Simulation summary

## HgSO4 (Pmn21)
HSE results
unit cell volume: 157.9 Å³
number of atoms in the cell: 12
volume per atom: 13.16 Å³

## Au3K3P2 (R-3m, no. 166)
GGA-PBE results
cell volume V (hexagonal axes, 24 atoms): 675.4 Å³

## Sc3CoC4 (Immm)
r²SCAN results
conventional cell volume (Z = 2): 176.5 Å³

## As4NbS4Ta3 (Pm, no. 6)
HSE results
volume of the conventional unit cell: 212.0 Å³
number of formula units Z: 1